Calculated properties

Calculations on Fe3As [P63/mmc] with PBEsol+DMFT yield an electronic heat capacity coefficient γ of 149.88 mJ/(mol K²). With r²SCAN, we obtain for Eu₃Co₂In₁₅ [P4/mbm, tetragonal] an energy above hull of 3 meV/atom, a cohesive energy of 2.90 eV/atom, a states at Fermi level of 0.43 per eV per atom, an unenhanced Sommerfeld coefficient of 20.4 mJ/(mol K²) and a density of 8.01 g/cm³. With r²SCAN, we obtain for MnFeP₂ [Pmn2₁, orthorhombic] an energy above hull of 42 meV/atom, a cohesive energy of 4.13 eV/atom, a states at Fermi level of 0.42 per eV per atom, an unenhanced Sommerfeld coefficient of 4.00 mJ/(mol K²) and a density of 5.91 g/cm³. With r²SCAN, we obtain for Sr2Ni3CuGe4 [P-4m2] an energy above hull of 45 meV/atom, a cohesive energy of 4.14 eV/atom, a states at Fermi level of 0.50 per eV per atom, an unenhanced Sommerfeld coefficient of 11.9 mJ/(mol K²) and a density of 6.70 g/cm³.